Simulation summary

1. β-Ga2O3 [C2/m], Ca on Ga's site next to Li on Ga's site: HSE06 (remark: the host may rearrange around Ca_Ga–Li_Ga(+1)) total magnetic moment in charge state +1 2 Bohr magnetons
2. polar orthorhombic hafnium oxide [Pca21, orthorhombic], (La_Hf + Ta_Hf) complex: HSE06 total magnetic moment in charge state +1 1 Bohr magnetons, total magnetic moment in charge state 0 0 Bohr magnetons, total magnetic moment in charge state -1 1 Bohr magnetons, total magnetic moment in charge state -3 1 Bohr magnetons